In2CuPS2 (space group I-4m2) was studied in r2SCAN+rVV10, where its unit-cell volume (Z = 2) equals 269.3 Å³ and its volume per atom equals 22.44 Å³.
Within DFT-PBEsol, Tl4BS3Br (space group Cm) is found to have a unit cell volume (Z = 2) of 484.6 Å³.
Ge4Si3C (space group P3m1) was studied in DFT-r2SCAN, where its unit-cell volume (Z = 1) equals 151.1 Å³.
Within DFT-PBEsol, Mg3RhAg2 (space group P4/mmm) is found to have a volume of the conventional unit cell (Z = 1) of 99.83 Å³.
Within DFT-PBE, Sn2InCuO6 (space group R3) is found to have a unit cell volume (hexagonal axes, Z = 3) of 388.7 Å³.
LiSbSe2 (space group R-3m) was studied in MS0, where its cell volume (hexagonal axes, Z = 3) equals 274.9 Å³.
wurtzite ZnS (space group P63mc) was studied in DFT-PBEsol, where its volume of the conventional unit cell equals 77.00 Å³ and its number of formula units Z equals 2.
Within MACE-MPA-0 (machine-learned potential), GaZnAu4Sc2 (space group P4/mmm) is found to have a unit cell volume (8 atoms) of 144.5 Å³ and a volume per atom of 18.06 Å³.
MoTa2CN2 (space group Amm2) was studied in DFT-PBE, where its unit-cell volume equals 136.8 Å³ and its number of atoms in the cell equals 12.
SnLiS2 (space group R-3m) was studied in r2SCAN+D3(BJ)-ATM, where its cell volume V (hexagonal axes) equals 228.9 Å³ and its number of formula units Z equals 3.
cubic Tl2SiF6 was studied in DFT-HSE06, where its unit cell volume (Z = 4) equals 646.2 Å³.
Within DFT-r2SCAN, CaNiN (space group P4/mmm) is found to have a unit-cell volume (3 atoms) of 44.40 Å³.
Within DFT-PBEsol, AlSr2O4 (space group I4/mmm) is found to have a unit cell volume of 177.0 Å³, a number of formula units Z of 2 and a volume per atom of 12.64 Å³.
TaMoTiC3 (space group C2) was studied in DFT-PBEsol, where its cell volume V (12 atoms) equals 124.0 Å³ and its volume per atom equals 10.33 Å³.
Within DFT-r2SCAN, ZrSiTe (space group P4/nmm) is found to have a cell volume (Z = 2) of 138.7 Å³ and a volume per atom of 23.12 Å³.
Ga2Zn2Ir2TiHf (space group P-4m2) was studied in DFT-HSE06, where its conventional cell volume equals 120.5 Å³ and its number of formula units Z equals 1.
Within PET-OMat-S (machine-learned potential), PtPdSn4 (space group P4/mmm) is found to have a unit cell volume of 140.8 Å³ and a number of formula units Z of 1.
Within DFT-PBEsol, HgNaP (space group P63mc) is found to have a cell volume V of 151.9 Å³ and a number of formula units Z of 2.
Within SevenNet-l3i5 (machine-learned potential), In2GaAlSb4 (space group P-4m2) is found to have a volume of the conventional unit cell of 265.2 Å³, a number of formula units Z of 1 and a volume per atom of 33.15 Å³.
Within DFT-r2SCAN, Nb2Ge (space group Pnma) is found to have a unit cell volume of 205.4 Å³ and a number of formula units Z of 4.
Pt3Y2Ge5 (space group Cmc21) was studied in DFT-r2SCAN, where its unit cell volume equals 732.8 Å³ and its number of atoms in the cell equals 40.
AlZn4 (space group I4/m) was studied in DFT-r2SCAN, where its cell volume (Z = 2) equals 147.7 Å³ and its volume per atom equals 14.77 Å³.
In6PAs4Sb (space group P3m1) was studied in DFT-r2SCAN, where its volume of the conventional unit cell (12 atoms) equals 349.4 Å³.
Bi4As2S3 (space group P-3m1) was studied in SevenNet-l3i5+D3(BJ) (machine-learned potential), where its unit cell volume (9 atoms) equals 227.4 Å³.